Simulation summary

| crystal | symmetry | functional | result |
|---|---|---|---|
| GeSi3C4 | #115 | DFT (r2SCAN) | conventional cell volume (8 atoms) 85.69 Å³ |
| Y2ScMg2Ga | #123 | DFT-PBEsol | conventional cell volume (6 atoms) 141.7 Å³ |
| Cu2MnSn | #225 | DFT (r2SCAN) | conventional cell volume 238.4 Å³; number of atoms in the cell 16 |
| Al3O | #182 | MS0 | conventional cell volume (Z = 2) 107.9 Å³ |
| WCo3 | Pm-3m | DFT-PBE | conventional cell volume 46.60 Å³; number of atoms in the cell 4 |
| MoC2 | #139 | DFT-PBEsol | conventional cell volume 54.17 Å³; number of atoms in the cell 6 |
| RbYSeS | #186 | r2SCAN+rVV10 | conventional cell volume (8 atoms) 227.8 Å³ |
| Nb4AgSnC2 | P-6m2 | DFT (r2SCAN) | conventional cell volume 124.3 Å³; number of formula units Z 1 |
| baddeleyite titania | - | DFT-PBE | conventional cell volume 119.6 Å³; number of atoms in the cell 12 |
| ZrAuCu2Ni2 | Imm2 | EAM (force field) | conventional cell volume (Z = 2) 162.9 Å³; volume per atom 13.57 Å³ |
| Hf2WN3 | #71 | DFT (r2SCAN) | conventional cell volume (Z = 2) 133.3 Å³; volume per atom 11.11 Å³ |
| Cs2AgTlF6 | #225 | GAM | conventional cell volume (40 atoms) 824.1 Å³; volume per atom 20.60 Å³ |
| HfWO5 | #6 | DFT-PBE | conventional cell volume 98.33 Å³; number of atoms in the cell 7; volume per atom 14.05 Å³ |
| Mg2ZrO4 | #55 | SOGGA | conventional cell volume 158.9 Å³; number of atoms in the cell 14 |
| Mg2TiGeO6 | R3 | DFT (r2SCAN) | conventional cell volume (hexagonal axes) 298.9 Å³; number of formula units Z 3; volume per atom 9.964 Å³ |
| La2NiO4 | #139 | PET-OMat-S (machine-learned potential) | conventional cell volume 191.9 Å³; number of atoms in the cell 14; volume per atom 13.71 Å³ |